hybrid DFT (HSE06) predicts that In₅AlAs₆ (#157) has a unit cell volume (Z = 1) of 329.2 Å³ and a volume per atom of 27.43 Å³. PET-OMAD-S (machine-learned potential) predicts that Na₆ZnSn₂ (#12) has a unit cell volume of 499.2 Å³ and a number of atoms in the cell of 18. DFT (r2SCAN) predicts that RbGaSe₂ (#12) has a unit cell volume (Z = 4) of 539.0 Å³. MACE-MPA-0 (machine-learned potential) predicts that WCu₃ (#194) has a unit cell volume (Z = 2) of 103.4 Å³. PET-MAD-S 1.6 (machine-learned potential) gives Sb₃Ga₂P₄As (#160) a unit cell volume (hexagonal axes) of 858.7 Å³, a number of formula units Z of 3 and a volume per atom of 28.62 Å³. r2SCAN+U predicts that TlAgTiF7 (P21) has a unit cell volume (Z = 2) of 304.4 Å³. PET-MAD-S 1.6 (machine-learned potential) predicts that InGa₂As₃ (#8) has a unit cell volume (12 atoms) of 296.5 Å³ and a volume per atom of 24.71 Å³. hybrid DFT (HSE06) gives Cs₂S (#225) a unit cell volume (Z = 4) of 545.4 Å³. DFT (r2SCAN) predicts that Ba5CdAl5 (P-6m2) has a unit cell volume (Z = 1) of 365.3 Å³. optPBE-vdW gives RhNiCuAl (Pmmm) a unit cell volume of 50.76 Å³ and a number of formula units Z of 1. WC gives NiAs-type PtBi (#194) a unit cell volume (Z = 2) of 91.33 Å³. RPBE predicts that AuInSn (#216) has a unit cell volume of 311.6 Å³ and a number of formula units Z of 4. HSE06+D3 predicts that SiSe₂ (#14) has a unit cell volume of 684.5 Å³ and a number of formula units Z of 8. DFT-PBEsol gives Mg₄CdS₃Se₂ (#160) a unit cell volume (hexagonal axes) of 569.2 Å³ and a number of atoms in the cell of 30. HSE06+D3 predicts that Si₂H₆Cl₅SeTa (#36) has a unit cell volume of 1274 Å³ and a number of formula units Z of 4. DFT (r2SCAN) predicts that BaLa₃Ru₇IrB₈ (#2) has a unit cell volume (Z = 2) of 614.0 Å³.